* Be3B3C3N in P6_3/mmc: DFT (r2SCAN) magnetic moment 0.00 μB/formula unit
* HfCrSn2 in Pmma: DFT (r2SCAN) total spin moment 0.00 μB/formula unit